Computed values

[r2SCAN] Hf3C2N (P-3m1): total magnetic moment = 0.00 μB/formula unit